Computed values

r²SCAN gives Y2CSe [R3m] an electron effective mass of 0.30 m_e.

r²SCAN predicts that Ni8P [I4/mmm] has a width of the hyperbolic frequency range of 0.00 eV and a mean imaginary part of the interband dielectric function from 800 to 2500 nm of 53.

r²SCAN gives hexagonal GaHf3N2 [No. 194] a formation enthalpy of -1.43 eV per atom.

r²SCAN predicts that tetragonal La2AuZn7 [No. 115] has a volume-normalized absorption cross section of a small nanosphere in water (400–700 nm) of 25 μm²/μm³ and a volume-normalized absorption cross section of a small nanosphere in water (700–1350 nm) of 4.5 μm²/μm³.

r2SCAN+rVV10 with HSE06 band edges gives interstitial H in BiInTeS2 [P21/m] (in the growth that favours it most) a formation energy in the +1 charge state with the Fermi level at the valence band maximum of 0.13 eV and a formation energy in the -1 charge state with the Fermi level at the valence band maximum of 2.92 eV.

r2SCAN+U predicts that monoclinic Sr9Fe5WO21 [No. 12] has a V/N of 12.9 Å³ per atom.

CCSD(T) embedded in RPA+ predicts that interstitial N (N_{i}) diffusion in wurtzite zinc monoxide (q=+1, unpaired electrons: 2) (remark: this method missed its lab check) has an activation energy for 3D migration of 2.88 eV.

r²SCAN predicts that tetragonal Ba3Sc2O7 [No. 139] has an unscreened plasma frequency of 1.59 eV, a Fermi velocity v_F (rms) of 1.53 ×10⁵ m/s, a resistivity–mean free path product (ρλ) of 32.0 ×10⁻¹⁶ Ω m², a minimum unscreened plasma frequency of 1.28 eV, a ħω_p (max) of 1.72 eV and a resistivity–mean free path product along the best axis of 28.0 ×10⁻¹⁶ Ω m².

r2SCAN+rVV10 gives Al(SH)S [Cmc21] an electron effective mass m* (in-plane) of 0.32 m_e, a m_e* (DOS) of 0.51 m_e, a N_C (300 K) of 9.2e+18 cm⁻³, a gap to the next-higher conduction band of 1.56 eV, a hole effective mass of 0.58 m_e and an in-plane hole effective mass of 0.39 m_e.

HSE predicts that orthorhombic Ca2Al2In [No. 71] has a formation enthalpy of -0.27 eV per atom.

r²SCAN gives Ba on AlP(001) an interfacial energy of -1.10 J m⁻².

r²SCAN predicts that tetragonal BaS3 (barium trisulfide) [No. 113] has a formation enthalpy of -1.28 eV per atom.